With PBEsol+DMFT, we obtain for tetragonal Co5TiGe4 [P4/mmm] a γ_el of 47.20 mJ/(mol K²).
Calculations on Ru2Ni [C2/m] with PBEsol+DMFT yield a γ_el of 13.161 mJ/(mol K²).